## Li2MgCdAs2 in P-4m2, No. 115
PBEsol results
cell volume V (6 atoms): 118.8 Å³

## Ge in Ia-3, No. 206
Tersoff (force field) results
unit cell volume: 335.7 Å³
number of atoms in the cell: 16

## In2Al2NAs3 in P3m1, No. 156
r2SCAN results
volume of the conventional unit cell (8 atoms): 177.6 Å³

## TbHg6Tl in Fm-3m, No. 225
r2SCAN results
volume of the conventional unit cell: 811.8 Å³
number of atoms in the cell: 32
volume per atom: 25.37 Å³